DFT results

DFT (r2SCAN) run on La3Au8Al3 in C2/m, monoclinic finished: density of states at the Fermi energy = 0.48 per eV per atom
DFT (r2SCAN) run on CrFe2PtN in P4/mmm, tetragonal finished: density of states at the Fermi energy = 0.47 per eV per atom
DFT (r2SCAN) run on CaYPt2P2 in P-3m1, trigonal finished: density of states at the Fermi energy = 0.17 per eV per atom
r²SCAN+rVV10 run on PdAgSb6 in C2/m finished: density of states at the Fermi energy = 0.44 per eV per atom
DFT (r2SCAN) run on TbMn4Al8 in I4/mmm finished: density of states at the Fermi energy = 0.30 per eV per atom
DFT (r2SCAN) run on TiIr in Cmcm, orthorhombic finished: density of states at the Fermi energy = 0.27 per eV per atom
DFT (r2SCAN) run on MnRhGa in P63/mmc finished: density of states at the Fermi energy = 0.39 per eV per atom
DFT (r2SCAN) run on ScZrSnC in P63mc, hexagonal finished: density of states at the Fermi energy = 0.25 per eV per atom
DFT (r2SCAN) run on ScAg4In in F-43m finished: density of states at the Fermi energy = 0.11 per eV per atom
DFT (r2SCAN) run on Sr2Pt4ZnGe3 in P-4m2 finished: density of states at the Fermi energy = 0.51 per eV per atom
DFT (r2SCAN) run on CaAgZn2Ga2 in P-3m1 finished: density of states at the Fermi energy = 0.32 per eV per atom
DFT (r2SCAN) run on fcc Th finished: density of states at the Fermi energy = 1.16 per eV per atom